First-principles data

* monoclinic VSi₂O₆(001) [C2/c], 5.0-Å-thick slab: PBEsol surface energy σ 1.48 J m⁻²
* tetragonal ScRu₄Sn₆(001) [I-42m], 14.6-Å-thick slab: optB86b-vdW (remark: doubtful: it includes the strain energy of another functional's geometry) surface energy σ 1.66 J m⁻²